We ran DFT (r2SCAN) on BaLa2PtO5 in P4/mbm and found that its shear modulus μ is 50 GPa and its elastic modulus (E) is 133 GPa.
We ran DFT (r2SCAN) on Mg2CdO3 in P-3m1 and found that its shear modulus μ is 90 GPa and its elastic modulus (E) is 227 GPa.